Computed values

Compound, Symmetry, Method, Energy above the hull (EAH) [meV atom⁻¹], Atomisation energy per atom [eV per atom], Electronic density of states at the Fermi level N(EF) [per eV per atom], Bare Sommerfeld coefficient [mJ/(mol K²)], Density [g cm⁻³]
V₃MnS₈, #186, DFT-r2SCAN, 70, 4.32, 0.12, 3.4, 3.53